Computed values

Formula; Symmetry; System; Theory; Binding energy E_b of one inserted H atom [eV]; Volume change on inserting one H atom [Å3]; Change in total magnetic moment of the cell on adding one H atom [μ_B]
cubic Li2PtIn; No. 216; H(i); DFT-r2SCAN; -0.25; 2.9; 0.00